DFT results

When hexagonal copper telluride CuTe (space group P6$_{3}$/mmc, no. 194) is calculated with r2SCAN meta-GGA, the unit cell volume (4 atoms) is 82.00 Å³.